First-principles data

* NpPd2Cs2Se4 (No. 12): r2SCAN+rVV10 palladium site moment -0.08 μB, neptunium site moment 3.17 μB
* MnK3Cs3Br8 (No. 166): r2SCAN+U+rVV10 manganese site moment 4.61 μB
* UHTeBr (No. 160): r2SCAN+rVV10 uranium site moment 1.79 μB, tellurium site moment -0.18 μB, bromine site moment -0.04 μB
* Bi2FeSc6 (No. 189): r2SCAN iron site moment 2.41 μB